| Crystal | Space group | Method | Result |
|---|---|---|---|
| KBe2BO3F2 | R32 | hybrid DFT (HSE06) | conventional cell volume (hexagonal axes, Z = 3) 326.1 Å³ |
| PbZn2Te4 | I-42m, tetragonal | PET-OMAD-S (machine-learned potential) | conventional cell volume (14 atoms) 431.7 Å³; volume per atom 30.84 Å³ |
| Au6PdHg | I4/mmm, tetragonal | DFT (PBEsol) | conventional cell volume 272.2 Å³; number of atoms in the cell 16; volume per atom 17.01 Å³ |
| TlY2CsSe4 | P-6m2, hexagonal | SevenNet-l3i5 (machine-learned potential) | conventional cell volume 251.2 Å³; number of atoms in the cell 8; volume per atom 31.40 Å³ |
| Ga3Pd4La2 | Cmce, orthorhombic | DFT (r2SCAN) | conventional cell volume 690.8 Å³; number of formula units Z 4 |
| Cd2Zn2SSeTe2 | Pm, monoclinic | Stillinger-Weber (force field) | conventional cell volume 435.8 Å³; number of formula units Z 2 |
| Ti3MoAl4 | C2/m | DFT (PBEsol) | conventional cell volume 247.0 Å³; number of atoms in the cell 16 |
| Ca2OBr2 | P2_1/m, monoclinic | DFT (r2SCAN) | conventional cell volume (Z = 2) 262.1 Å³ |
| SnSi3 | R3m, rhombohedral | DFT (PBE) | conventional cell volume (hexagonal axes) 288.2 Å³; number of atoms in the cell 12 |
| BiLaCa2O6 | C2/m, monoclinic | vdW-DF2 | conventional cell volume (Z = 2) 335.4 Å³ |
| Zn3WN4 | I-42m | PET-MAD-S 1.6 (machine-learned potential) | conventional cell volume 193.3 Å³; number of formula units Z 2 |
| KSbF6 | Fm-3m | PET-MAD-S 1.6+D3(BJ) (machine-learned potential) | conventional cell volume 723.1 Å³; number of formula units Z 4 |
| Sn3Si | P-4m2, tetragonal | SevenNet-l3i5 (machine-learned potential) | conventional cell volume 126.0 Å³; number of formula units Z 1 |
| TaHO2 | R3m, rhombohedral | r2SCAN+rVV10 | conventional cell volume (hexagonal axes) 115.9 Å³; number of atoms in the cell 12; volume per atom 9.660 Å³ |
| NbTi4N4 | I4/m, tetragonal | DFT (r2SCAN) | conventional cell volume (18 atoms) 191.9 Å³ |
| Rb4CoS4 | P-421c | DFT (r2SCAN) | conventional cell volume 586.3 Å³; number of atoms in the cell 18; volume per atom 32.57 Å³ |